## tetragonal CuBiBa2O6 (I4/mmm, No. 139)
r²SCAN results
R at λ = 450 nm: 17 %
R at λ = 550 nm: 27 %
R at λ = 633 nm: 34 %
R at λ = 650 nm: 35 %

## monoclinic SnInCdMgSr (C2, No. 5)
vdW-DF-cx results
remark: doubtful: it includes the strain energy of another functional's geometry
formation energy referenced to the I4mm phases of SrMg2InSn and SrCd2InSn: -11.98 meV atom⁻¹

## Li2CaNpBr8 (P-1)
r²SCAN+U results
energy above hull (E_hull): 35 meV atom⁻¹
crystallographic density Dx: 3.98 g/cm3

## monoclinic UKGeO5 (C2/c, No. 15)
r²SCAN+U results
net spin moment: 0.0 μB per atom

## cubic CuPdSc2 (Fm-3m, No. 225)
r²SCAN results
mean atomic volume: 17 A^3/atom

## monoclinic ordered CuTe0.5S1.5 (Cc, No. 9), (010) surface, terminated by CuS over S, from the bulk band edges
HSE results
CBM depth below vacuum: 3.7 eV

## monoclinic Rh3Ca2Si5 (C2/c, No. 15)
r²SCAN results
product of resistivity and electron mean free path along the least favourable axis: 52.5 ×10⁻¹⁶ Ω m²

## orthorhombic InSr2SbTe5 (Cmc21, No. 36)
r²SCAN+rVV10 results
5s orbital population per In atom (occupied states): 1.1
In 5s-band center vs. VBM (occupied states): -6.19 eV
5p orbital population per In atom (occupied states): 1.8
5s orbital population per Sb atom (occupied states): 1.9
Sb 5s-band center vs. VBM (occupied states): -8.61 eV
5p orbital population per Sb atom (occupied states): 2.7

## monoclinic NaLaSe2O6 (P21/c, No. 14)
r²SCAN results
elastic constant C11: 97.6 GPa
elastic constant C12: 25.9 GPa
elastic constant C13: 39.4 GPa
elastic constant C22: 107 GPa
elastic constant C23: 34.0 GPa
elastic constant C33: 92.4 GPa

## nowackiite (Zn3Cu6As4S12), Co dopant on a Zn site
r²SCAN with HSE06 band edges results
remark: further charges may be stable
zero-phonon line (ZPL) for hole capture at q = -1: 0.98 eV
relaxation energy for hole capture in charge state -1: 0.14 eV
average phonon energy ⟨ħω⟩ for hole trapping at a defect of charge -1: 27 meV
emission peak energy for radiative hole capture in charge state -1: 0.84 eV

## monoclinic Zr4Sr4O11 (Pm, No. 6)
r²SCAN results
elastic constant C44: 79.5 GPa
elastic constant C55: 92.3 GPa
elastic constant C66: 75.2 GPa
elastic constant C15: -0.7 GPa
elastic constant C25: -3.5 GPa
elastic constant C35: 3.7 GPa

## tetragonal AlRh4Y2Ge3 (P-4m2, No. 115)
r²SCAN results
elastic constant C11: 174 GPa
elastic constant C12: 142 GPa
elastic constant C13: 133 GPa
elastic constant C33: 190 GPa
elastic constant C44: 44.8 GPa
elastic constant C66: 53.2 GPa

## trigonal Mg6Cd2S5Te3 (P3m1, No. 156), +1% biaxial strain in the (0001) plane
GGA-PBEsol results
hole effective mass mh* harmonically averaged over directions: 0.335 m_0
strain energy: 1.227 meV atom⁻¹
average in-plane normal stress (+ tensile, − compressive): 0.786 GPa

## hexagonal Rb2S2 (P-62m, No. 189), As dopant on a S site, site 4h at 1/3 2/3 0.18
r²SCAN+rVV10 with HSE06 band edges results
full width at half maximum of the emission band at room temperature for hole capture at charge -1: 0.39 eV

## tetragonal InZr5Sb2 (I4/mcm, No. 140)
r²SCAN results
product of resistivity and electron mean free path along the least favourable axis: 49.1 ×10⁻¹⁶ Ω m²

## tetragonal ZnAu12Cu3 (P4/mmm, No. 123)
r²SCAN results
zz component of the Zn electric-field-gradient tensor in its principal axis system: -0.10 ×10²¹ V/m²
zinc electric field gradient (EFG) asymmetry parameter: 0.00
absolute value of the nuclear quadrupole coupling constant of zinc: 0.305 MHz
highest zero-field quadrupole resonance frequency of the Zn nuclei: 0.092 MHz

## RuSbS (P21/c), (010) surface, ending in SbS over Ru, from the bulk band edges
r²SCAN results
surface ionisation energy: 5.2 eV

## trigonal Au2Hf4CN (P-3m1, No. 164)
r²SCAN results
D(EF): 0.57 per eV per atom

## As2O5 (P212121)
HSE06+D3 results
heat of formation: -1.2 eV per atom
lab value: formation enthalpy = -221.1 kcal/mol (298 K)

## monoclinic ordered Si0.5Ge0.5 (P21, No. 4), 2 + 2 superlattice
HSE results
mean separation ⟨d⟩ between germanium and its 4 closest neighbors: 2.456 Å
mean separation ⟨d⟩ between silicon and its 4 closest neighbors: 2.398 Å

## rhombohedral Cu2AgNi (R-3m, No. 166), (11-20) surface, 5.2 Å film
LDA results
remark: doubtful: it includes the strain energy of another functional's geometry
surface energy: 2.2 J m⁻²

## orthorhombic AuRb3Si4 (Pmmn, No. 59)
r²SCAN shifted to the HSE06 gap results
calculated onset energy in excess of the band gap Eg: 0.26 eV
photon energy hν at the 10 per micron onset of direct absorption: 1.62 eV
limiting efficiency of a 0.5-micrometre-thick solar cell based on the direct absorption spectrum: 24.6 %

## orthorhombic Co5B16 (Pmma, No. 51), (001) surface, terminated by B over 2 Co, half a layer of B and 2 B
r²SCAN results
outward relaxation of surface B atoms relative to the slab center: -0.23 Å

## trigonal InBi4Se7 (P-3m1, No. 164)
r²SCAN+rVV10 results
D(EF): 0.63 per eV per atom